[DFT-r2SCAN] Al3Au2La in No. 12: nearest neighbours (Au–Al) = 2.53 Å, nearest neighbours (La–Au) = 3.23 Å, nearest neighbours (La–Al) = 3.30 Å
[r2SCAN+rVV10] Fm-3m Al(110) on R-3m TlBiTe2(10-14) (remark: this method failed a lab check: work of separation): work of separation = 0.836 J/m²
[r2SCAN with HSE06 band edges] two-layer pseudowollastonite (CaO3Si), Ca vacancy defect, 4c site (0.25, 0.25, 0) (remark: further charges may be stable): emission width at 300 K (electron capture at charge -1) = 0.86 eV
[DFT-PBEsol] FeCo8 in I4/mmm: lowest optical phonon at the zone centre (negative if imaginary) = 172.9 cm⁻¹